Calculated properties

SrZnI₄ (space group I222) / r2SCAN+rVV10 / net magnetic moment μ 0.00 Bohr magnetons per atom